First-principles data

Compound  Space group  Case  Functional  Remark  Result
scandium monogermanide  Pnma  -  TASK  -  density of states within about 0.4 eV of the Fermi energy 0.405 states/eV per atom
Sn3GeSi2  Cm  neutral Ge-on-Sn antisite defect (next to 1 Ge and 3 Sn), 36-atom supercell  PBEsol  -  density of states within about 0.4 eV of the Fermi energy 0.091 states/eV per atom
CaCu2O3  Pmmn  ε_biax = -0.5% in the (001) plane  PBEsol  -  density of states within about 0.4 eV of the Fermi energy 0.280 states/eV per atom; energy relative to the unstrained structure 0.308 meV per atom; mean in-plane stress σ∥ (positive = tensile) -0.890 GPa
AuAgCu2  Pmmm  neutral Cu-on-Ag antisite defect, 32-atom supercell  LDA  -  density of states within about 0.4 eV of the Fermi energy 0.272 states/eV per atom
Y2Ru3CoSi4  P-4m2  -  BEEF-vdW  -  density of states within about 0.4 eV of the Fermi energy 0.489 states/eV per atom
CrCoPt2  P4/mmm  Ir substituting for Co, 1 in 8  PBEsol  doubtful: the cell isn't fully relaxed  density of states within about 0.4 eV of the Fermi energy 1.059 states/eV per atom; electron spin polarization in an energy window around EF 71.92 %; net μ_spin per cell 9.118 μ_B; largest on-site spin moment 2.574 μ_B
U2N2Te  I4/mmm  substitutional C impurity at the N site, 1-in-10 replacement  LDA  -  density of states within about 0.4 eV of the Fermi energy 1.821 states/eV per atom; electron spin polarization in an energy window around EF 80.43 %; net μ_spin per cell 18.88 μ_B; largest on-site spin moment 1.441 μ_B